DFT results

| crystal | symmetry | system | functional | remark | result | experiment |
|---|---|---|---|---|---|---|
| V2W4B2C5(10-12) surface | P-6m2 | - | r2SCAN meta-GGA | - | surface energy 3.29 J/m² | - |
| copper sesquioxide (Cu2O3) | Fdd2 | Cu-site vanadium | r2SCAN with HSE06 band edges | further charges may be stable | transition level above valence band (+2/+1) 1.21 eV | - |
| C13H19Cl2NO | P-1 | - | r2SCAN+rVV10 | - | volume 9.3 Å³ per atom | - |
| alpha-lanthanum scandium borate | - | calculated at 600 K | r2SCAN meta-GGA | - | frequency below which heat is carried in 100 nm grains (50%) 112 cm-1; frequency below which heat is carried in 100 nm grains (90%) 412 cm-1 | - |
| Zr12InSn3 | P4/mmm | - | r2SCAN meta-GGA | - | states at the Fermi level 0.81 per eV per atom | - |
| Al4ZrTiO10 | Amm2 | neutral point defect Vac_Al (site 1 of 2), 48-atom cell, μ_i = μ_i(pure element) | r2SCAN+D3(BJ)-ATM | - | formation energy 12.92 eV | - |
| ErBe13 | Fm-3c | - | r2SCAN meta-GGA | - | plasma energy 4.2 eV; root mean square Fermi speed 0.61 ×10⁶ m/s; coupling weighted logarithmic mean phonon energy 52 meV; coupling weighted root mean square phonon energy 61 meV; lambda times mean square phonon energy 1200 meV²; phonon energy below which half of lambda lies 60 meV | - |
| La2MnO6 | C2/c | - | r2SCAN+U | - | distance to the next valence band of its spin 0.09 eV | - |
| HfTaB4 | R3m | - | r2SCAN meta-GGA | - | formation energy -0.88 eV per atom | - |
| Sb3Se2 | R-3m | - | r2SCAN+rVV10 | - | mean Bader charge (Sb) 0.44 e; mean Bader charge (Se) -0.66 e | - |
| Ti3NbIr2 | Cmmm | - | r2SCAN meta-GGA | - | elastic constant (C11) 319 GPa; elastic constant (C12) 162 GPa; elastic constant (C13) 141 GPa; elastic constant (C22) 328 GPa; elastic constant (C23) 134 GPa; elastic constant (C33) 356 GPa | - |
| ErPdSb | F-43m | - | optB86b-vdW | 4f levels left out | calculated least direct gap 0.83 eV | - |
| BiMn(BO3)2 | P-1 | - | r2SCAN+U | - | elastic constant (C44) 60.7 GPa; elastic constant (C55) 60.0 GPa; elastic constant (C66) 82.2 GPa; elastic constant (C14) -31.4 GPa; elastic constant (C15) 25.7 GPa; elastic constant (C16) -15.1 GPa | - |
| AmSbO4 | P2_1/c | - | r2SCAN meta-GGA | - | volume 13.2 Å³ per atom | - |
| orthorhombic stannous selenide | Pnma | - | HSE06 hybrid DFT | of the electrons alone, at long wavelengths | refractive index 3.67; birefringence 0.225 | refractive index = 3.595 (long-wavelength limit, n infinity) |
| Ta8B11 | Imm2 | - | r2SCAN meta-GGA | - | density 13.21 g/cm³; energy above competing phases 18 meV/atom; cohesive energy 7.74 eV/atom; states at Fermi level 0.23 per eV per atom | - |